Computed values

We ran r2SCAN+rVV10 on Ba5Ta2Nb2O15 (space group P3m1) (remark: doubtful: it includes the strain energy of another functional's geometry) and found that its excess enthalpy over a mechanical mixture of P-3m1 Ba5Ta4O15 and P-3m1 Ba5Nb4O15 is -0.095 meV/atom.